First-principles data

| formula | symmetry | method | result | experimental value |
|---|---|---|---|---|
| Sr2TiVN4 | P4mm | r2SCAN | shear modulus of elasticity 45 GPa; E 121 GPa | - |
| Al2MoO6 | P42/mnm | r2SCAN+U | shear modulus of elasticity 137 GPa; E 344 GPa | - |
| Heusler Ru2TaGa | Fm-3m | r2SCAN | shear modulus of elasticity 137 GPa; E 350 GPa; Poisson's ratio (μ) 0.28; density 12.9 g/cm3; bulk modulus B 263 GPa; AU 0.00 | - |
| F6GaMo | R-3 | r2SCAN+U | shear modulus of elasticity 32 GPa; E 74 GPa | - |
| Cu2In3La3 | C2/m | r2SCAN | shear modulus of elasticity 21 GPa; E 55 GPa | - |
| Pd3SiSr2 | R-3m | r2SCAN | shear modulus of elasticity 26.8 GPa; E 73.0 GPa; Poisson's ratio (μ) 0.36; density 7.29 g/cm3; bulk modulus B 87.5 GPa; AU 2.0 | - |
| Sr3Ga8Al3 | Immm | r2SCAN | shear modulus of elasticity 26.0 GPa; E 67.5 GPa; Poisson's ratio (μ) 0.30; density 5.13 g/cm3; bulk modulus B 55.3 GPa; AU 0.88 | - |
| KNO3 phase IV | Pnma | r2SCAN | shear modulus of elasticity 12.9 GPa; E 32.4 GPa; Poisson's ratio (μ) 0.26; density 2.40 g/cm3; bulk modulus B 22.1 GPa; AU 0.28 | shear modulus = 7.17 GPa, Young's modulus = 18.9 GPa, Poisson's ratio = 0.32, density = 2.105 g/cm³ (niter, aragonite type, 299 K, X-ray) |